We ran r²SCAN+rVV10 with HSE06 band edges on the S_O defect in PtO2N2 (R-3m, #166) (equilibrated with the crystal's decomposition phases) and found that its formation energy (EF = Eg/2) is 1.80 eV.